Calculated properties

r2SCAN+rVV10 gives PuHI2 [R3m] a bulk modulus B of 25 GPa.
r2SCAN meta-GGA predicts that NbMo2B4 [Immm] has a bulk modulus B of 315 GPa.
r2SCAN meta-GGA gives Y2NiSi2 [C2/m] a bulk modulus B of 103 GPa.
r2SCAN meta-GGA predicts that YMo3O6 [C2/m] has a bulk modulus B of 163 GPa.
PET-OMAD-S (machine-learned potential) predicts that Rb2TiBr2Cl4 [I4/mmm] has a bulk modulus B of 13 GPa.
r2SCAN meta-GGA predicts that TbGa3 [P6_3/mmc] has a bulk modulus B of 79 GPa.
r2SCAN meta-GGA predicts that Y3PdCu2 [P4/mmm] has a bulk modulus B of 81 GPa.
r2SCAN meta-GGA predicts that HfNi3 [R-3m] has a bulk modulus B of 201 GPa.
r2SCAN+rVV10 gives natroxalate (sodium oxalate) a bulk modulus B of 47 GPa.
r2SCAN meta-GGA predicts that ZnAl [R-3m] has a bulk modulus B of 90 GPa.
r2SCAN meta-GGA gives CdSiAsP [Cc] a bulk modulus B of 75 GPa.
r2SCAN meta-GGA gives K2S2O8 [P-1] a bulk modulus B of 22 GPa.